Computed values

- monoclinic SnAuBa2 (P2_1/m, #11): r2SCAN meta-GGA number of electrons in occupied 5p states per Ba atom 6.0, mean energy of the filled barium 5p states measured from the Fermi level -14.15 eV, number of electrons in occupied 5d states per Au atom 9.8, mean energy of the filled gold 5d states measured from the Fermi level -4.36 eV, number of electrons in occupied 5s states per Sn atom 1.7, mean energy of the filled tin 5s states measured from the Fermi level -6.88 eV